Compound	Symmetry	Method	Result
U3ScSb5	P63/mcm	r²SCAN+rVV10	unit cell volume (18 atoms) 467.1 Å³
orthorhombic RbOH·H2O	Cmc2_1	r²SCAN+rVV10	cell volume V (24 atoms) 272.9 Å³
monoclinic Sr2TbPaO6	P2_1/c	r2SCAN	volume of the conventional unit cell 313.2 Å³; number of atoms in the cell 20; volume per atom 15.66 Å³
Ho(IO3)3	P21/c	r2SCAN	conventional cell volume 787.3 Å³; number of formula units Z 4
monoclinic C12H17N3O2S	Pc	r²SCAN+rVV10	volume of the unit cell 655.9 Å³; number of atoms in the cell 70
Pt	Fm-3m	PBE	unit-cell volume (4 atoms) 62.55 Å³
tetragonal PtRh4Au4	I4/mmm	r2SCAN	unit cell volume (Z = 2) 282.2 Å³
trigonal SrTiP2O8	P-3	BLYP	conventional cell volume (Z = 1) 165.5 Å³
VSnO4	Cmmm	SevenNet-l3i5 (machine-learned potential)	cell volume V (Z = 2) 137.2 Å³
hexagonal ScTe	P6_3/mmc	PET-OMat-S (machine-learned potential)	unit cell volume (8 atoms) 205.1 Å³; volume per atom 25.64 Å³
monoclinic ZrSi2O6	C2/c	r2SCAN	unit cell volume 462.2 Å³; number of atoms in the cell 36; volume per atom 12.84 Å³
tetragonal Y4Ti4Si3Ge	I4mm	MACE-MPA-0 (machine-learned potential)	cell volume V 490.6 Å³; number of formula units Z 2
tetragonal TiSiO4	I-4	r2SCAN	unit cell volume (Z = 2) 239.2 Å³
tetragonal SrO10	P4/mcc	PBE+D3(BJ)	conventional cell volume 283.6 Å³; number of formula units Z 2
HfV2C2	Immm	r2SCAN	cell volume (10 atoms) 120.4 Å³; volume per atom 12.04 Å³
antiperovskite Co3CuN	-	r2SCAN	volume of the conventional unit cell 51.55 Å³; number of formula units Z 1
cubic Pt4Si3Ge5	P-43m	optB88-vdW	unit-cell volume 220.2 Å³; number of atoms in the cell 12
cubic NaRaIrH6	F-43m	PET-MAD-S 1.6 (machine-learned potential)	unit cell volume 507.2 Å³; number of formula units Z 4
Ba3InAlSi2	Imm2	r2SCAN	unit cell volume (14 atoms) 459.5 Å³
orthorhombic ZnLa2	Cmcm	PBEsol	volume of the conventional unit cell (Z = 4) 340.0 Å³; volume per atom 28.33 Å³
cubic Fe2CoGa	F-43m	PBE+D3	conventional cell volume (16 atoms) 182.1 Å³
orthorhombic NbNiPd	Pmmn	r2SCAN	volume of the unit cell 85.68 Å³; number of atoms in the cell 6
monoclinic W4Al17	C2/c	r2SCAN	volume of the conventional unit cell (84 atoms) 1275 Å³
monoclinic NaFeO2	Cc	r²SCAN+U	cell volume V (Z = 8) 428.2 Å³